Computed values

r²SCAN+rVV10 run on C36H30Br2MnO2P2 (P1) finished: cell volume V (Z = 1) = 807.4 Å³, volume per atom = 11.06 Å³
r²SCAN+rVV10 run on Cs2TiO3 (Cmcm) finished: cell volume V = 464.2 Å³, number of formula units Z = 4, volume per atom = 19.34 Å³
PET-OMat-S (machine-learned potential) run on MoPd₃ (R3̄m, no. 166) finished: cell volume V (hexagonal axes, 12 atoms) = 183.7 Å³, volume per atom = 15.31 Å³
HISS run on NpCl₃ (neptunium trichloride) (P6₃/m, no. 176) finished: cell volume V (Z = 2) = 206.3 Å³
DFT-HSE06 run on MgCd₃Zn₂Se₆ (P3m1, no. 156) finished: cell volume V = 318.7 Å³, number of formula units Z = 1
DFT-r2SCAN run on ordered ZrIrSi₀.₇₅Ge₀.₂₅ (Pm, no. 6) finished: cell volume V = 194.7 Å³, number of atoms in the cell = 12, volume per atom = 16.23 Å³
BEEF-vdW run on Cd₄Al (Immm, no. 71) finished: cell volume V (Z = 2) = 224.4 Å³
r²SCAN+rVV10 run on Na₅P₃O₁₀·6H₂O (P1̄, no. 2) finished: cell volume V = 731.5 Å³, number of formula units Z = 2, volume per atom = 10.16 Å³
r²SCAN+rVV10 run on In₄SnTe₇ (Pmn2₁, no. 31) finished: cell volume V (24 atoms) = 905.0 Å³, volume per atom = 37.71 Å³
DFT-PBE run on TaNb2N3 (P-62m) finished: cell volume V (12 atoms) = 128.7 Å³
r²SCAN+D3(BJ) run on HfZrI₄Cl₂ (C2, no. 5) finished: cell volume V = 567.4 Å³, number of formula units Z = 2
WC run on La₃Te₂S (I4/mmm, no. 139) finished: cell volume V = 361.8 Å³, number of formula units Z = 2, volume per atom = 30.15 Å³